{"formula": "trigonal HfZr₂Sr₃O₉", "sg": "No. 164", "xc": "PBE", "unit-cell volume (Z = 1) [Å³]": 216.4, "volume per atom [Å³]": 14.43}
{"formula": "cubic Al₄Ag₅Ni₃Ti₄", "sg": "No. 215", "xc": "SevenNet-0 (machine-learned potential)", "volume of the unit cell (16 atoms) [Å³]": 246.7, "volume per atom [Å³]": 15.42}
{"formula": "monoclinic Ga₂InBSb₄", "sg": "No. 6", "xc": "HSE06", "volume of the unit cell [Å³]": 219.0, "number of atoms in the cell": 8}
{"formula": "orthorhombic Al₂TlIn₂Sb₅", "sg": "No. 44", "xc": "PBEsol", "unit cell volume (Z = 2) [Å³]": 653.6}
{"formula": "orthorhombic Ti₄CSe", "sg": "No. 22", "xc": "PET-MAD-S 1.6 (machine-learned potential)", "volume of the conventional unit cell [Å³]": 391.4, "number of atoms in the cell": 24}
{"formula": "monoclinic VHfS₄", "sg": "No. 10", "xc": "PBE+D3(BJ)", "unit cell volume (Z = 1) [Å³]": 112.6}
{"formula": "rhombohedral RbC₃F", "sg": "No. 166", "xc": "r2SCAN+rVV10", "cell volume V (hexagonal axes) [Å³]": 448.2, "number of atoms in the cell": 30, "volume per atom [Å³]": 14.94}
{"formula": "orthorhombic Rh₂Ta", "sg": "No. 62", "xc": "r²SCAN", "unit cell volume [Å³]": 181.3, "number of formula units Z": 4}
{"formula": "tetragonal TiNbGe", "sg": "No. 139", "xc": "MS-PBEl", "volume of the unit cell (12 atoms) [Å³]": 196.4, "volume per atom [Å³]": 16.37}
{"formula": "Ti3NiPd3As4", "sg": "Pm", "xc": "r²SCAN", "unit cell volume [Å³]": 178.1, "number of formula units Z": 1}
{"formula": "tetragonal PdTa₂Sb₃", "sg": "No. 115", "xc": "SCAN", "cell volume V (6 atoms) [Å³]": 119.6}
{"formula": "orthorhombic FeSr₂O₃", "sg": "No. 71", "xc": "HSE06", "remark": "doubtful", "unit-cell volume (Z = 2) [Å³]": 180.0, "volume per atom [Å³]": 15.00}
{"formula": "antifluorite magnesium germanide", "xc": "PET-MAD-S 1.6+D3(BJ) (machine-learned potential)", "unit cell volume (12 atoms) [Å³]": 253.1}
{"formula": "orthorhombic HoPrSe₃", "sg": "No. 63", "xc": "r2SCAN+rVV10", "cell volume V [Å³]": 532.2, "number of atoms in the cell": 20}
{"formula": "MnF3", "sg": "C2/c", "xc": "HSE06", "cell volume V [Å³]": 218.2, "number of formula units Z": 4}
{"formula": "tetragonal Tl₂TeBr₆", "sg": "No. 128", "xc": "rev-vdW-DF2", "volume of the unit cell [Å³]": 592.2, "number of formula units Z": 2}